DFT results

Formula & Symmetry & Method & Remark & Result \\
\hline
Li$_{2}$MgB$_{4}$ & No. 166 & DFT (r2SCAN) & - & magnetic moment 0.00 μB/formula unit \\
Zn$_{2}$InGaO$_{5}$ & No. 194 & hybrid DFT (HSE06) & - & total magnetic moment per formula unit 0.00 μB \\
Ti$_{6}$WO$_{12}$ & No. 148 & DFT-LDA & another spin order may be lower & total magnetic moment per formula unit 5.18 μB \\
Ti4Tc & Cmcm & DFT (r2SCAN) & - & magnetic moment per formula unit 0.00 μB \\
TlAgS$_{2}$ & No. 119 & DFT (r2SCAN) & - & magnetic moment 0.00 μB per formula unit \\
Rb2VMnF6 & Fm-3m & LAK & - & total magnetic moment 2.0 μB per formula unit \\
Cs2ScInSe4 & Fddd & DFT (PBE) & - & magnetic moment 0.00 μB per formula unit \\
BaVO$_{3}$ & No. 1 & r²SCAN+U & - & net magnetic moment 0.00 μB/formula unit \\
NbZrTi$_{2}$O$_{8}$ & No. 119 & AM05 & - & magnetic moment 0.30 μB per formula unit \\
Ba$_{2}$HfSiO$_{6}$ & No. 225 & DFT (r2SCAN) & - & net magnetic moment 0.00 μB per formula unit \\
RbZrS$_{2}$ & No. 194 & DFT (r2SCAN) & - & total magnetic moment 0.00 μB per formula unit \\
LiHg$_{4}$Po$_{5}$ & No. 82 & r²SCAN+rVV10 & - & total magnetic moment per formula unit 0.00 μB \\